{"formula": "amorphous B2Ti2O7 on GaN", "xc": "r2SCAN with hybrid band edges", "remark": "a learned potential made the glass; this method failed a lab check: barrier for electrons", "conduction band offset (B2Ti2O7 relative to GaN) [eV]": 1.41}
{"formula": "cubic LuS(100)/orthorhombic GeAsSe(001) interface", "xc": "r2SCAN+rVV10 with HSE06 band edges", "remark": "this method failed a lab check: a barrier's change between two metals on one substrate", "Φ_Bn [eV]": 0.52, "Φ_Bp [eV]": 1.76}
{"formula": "face-centered cubic Rh(100)/cubic MgS(100) interface", "xc": "r2SCAN+rVV10 with HSE06 band edges", "remark": "this method failed a lab check: a barrier's change between two metals on one substrate", "Φ_Bn [eV]": 0.95, "Φ_Bp [eV]": 2.88}
{"formula": "cubic ScSe(100)/orthorhombic BaSiN2(010) interface", "xc": "r2SCAN+rVV10 with HSE06 band edges", "remark": "this method failed a lab check: a barrier's change between two metals on one substrate", "Φ_Bn [eV]": 3.66, "Φ_Bp [eV]": 0.481}
{"formula": "Fm-3m Pd(100) on P63cm GdInO3(10-10)", "xc": "r2SCAN+rVV10 with HSE06 band edges", "remark": "this method failed a lab check: a barrier's change between two metals on one substrate; 4f levels left out", "Φ_Bn [eV]": 1.08, "Φ_Bp [eV]": 2.46}
{"formula": "Ni(111) on a NaTaO3(120) substrate", "xc": "r2SCAN+rVV10 with HSE06 band edges", "Φ_Bn [eV]": 0.502}
{"formula": "hexagonal Mg(0001)/cubic RbI(100) interface, coincidence cell 2", "xc": "r2SCAN+rVV10 with HSE06 band edges", "remark": "this method failed a lab check: a barrier's change between two metals on one substrate", "Φ_Bn [eV]": 1.90, "Φ_Bp [eV]": 2.71}
{"formula": "amorphous Lu0.6Si0.4O1.7 on GaN", "xc": "r2SCAN with hybrid band edges", "remark": "a learned potential made the glass; this method failed a lab check: barrier for electrons", "conduction band offset (Lu0.6Si0.4O1.7 relative to GaN) [eV]": 2.35}
{"formula": "cubic FeCo(110)/cubic BP(110) interface", "xc": "r2SCAN+rVV10 with HSE06 band edges", "remark": "this method failed a lab check: a barrier's change between two metals on one substrate", "Φ_Bn [eV]": 1.12, "Φ_Bp [eV]": 0.834}
{"formula": "amorphous Y0.6Be0.4O1.3 on GaN", "xc": "r2SCAN with hybrid band edges", "remark": "a learned potential made the glass; this method failed a lab check: barrier for electrons", "conduction band offset (Y0.6Be0.4O1.3 relative to GaN) [eV]": 1.764}
{"formula": "cubic Mo3Si(100)/rhombohedral MgCN2(01-12) interface", "xc": "r2SCAN+rVV10 with HSE06 band edges", "remark": "this method failed a lab check: a barrier's change between two metals on one substrate", "Φ_Bn [eV]": 1.87, "Φ_Bp [eV]": 3.15}
{"formula": "PdBi2 contact to AlP(001)", "xc": "r2SCAN with HSE06 band edges", "remark": "this method failed its lab check", "Φ_Bn [eV]": 0.74, "Φ_Bp [eV]": 1.51}